With EAM (force field), we obtain for Al2CuNi [Imm2, orthorhombic] ((001) in-plane biaxial strain of +1%) (remark: doubtful: it relaxed to a cell whose proportions differ from the given one's by over 8%) a cell volume per atom of 14.2 A^3/atom.